Simulation summary

dielectric-dependent PBE0 run on film of a-Hf0.5Ti0.5O1.45N0.36 on GaN (remark: a learned potential made the glass) finished: calculated gate dielectric bandgap = 4.006 eV
dielectric-dependent PBE0 run on film of a-Al0.8La0.2O1.5 on GaN (remark: a learned potential made the glass) finished: calculated gate dielectric bandgap = 6.724 eV
dielectric-dependent PBE0 run on film of a-Ti0.8Tb0.2O1.38N0.35 on 4H-SiC (remark: a learned potential made the glass; 4f levels left out) finished: calculated gate dielectric bandgap = 3.610 eV
dielectric-dependent PBE0 run on amorphous Si0.6Al0.4O1.8 on InAs (remark: a learned potential made the glass; this method failed its lab check) finished: calculated gate dielectric bandgap = 8.708 eV
dielectric-dependent PBE0 run on amorphous Si0.7Al0.3O1.85 on monolayer MoTe2 (remark: a learned potential made the glass; this method failed its lab check) finished: calculated gate dielectric bandgap = 8.938 eV